1. Co2Te3O7(SeO3) (Pnma): HSE06 max abs(m) in Co atomic spheres 2.61 μB